Calculated properties

formula & symmetry & functional & remark & total magnetic moment [μB/formula unit] \\
\hline
Na2Pd5AlI2Br2 & I4/mmm & r²SCAN+rVV10 & - & 0.00 \\
Fe3Co4Ga & Im-3m & r2SCAN & - & 14.89 \\
Hf2IrSi2 & P4/mbm & PBEsol & - & 0.00 \\
Ti7Sn4 & R-3m & r²SCAN+rVV10 & - & 0.00 \\
monoclinic Na2CoSiO4 & - & PBE & - & 0.00 \\
Hf4ZrCo5 & P4/mmm & HISS & - & 4.88 \\
Bi2O2(SO4) & C2/c & HSE06 & - & 0.00 \\
Cs3Tl2Cl9 & R-3c & r²SCAN+rVV10 & - & 0.00 \\
Ba2SbAs & P2_12_12_1 & r²SCAN+rVV10 & - & 0.00 \\
Li5VO4 & Pmn2_1 & PBE+U & - & 0.00 \\
Rb2LiNbS4 & P-1 & r²SCAN+rVV10 & - & 0.00 \\
Li2Sr2BN3 & R-3m & r²SCAN+rVV10 & - & 0.00 \\
CsNi2S2 & I4/mmm & PBE & - & 1.36 \\
K2W3Mo3Se6 & P31m & r²SCAN+rVV10 & - & 0.00 \\
Ce3Tl3Se2STe3 & Cm & HSE06 & another spin order may be lower & 3.0 \\
ErFeC & P4_2/mmc & r2SCAN & 4f moments left out & 0.00 \\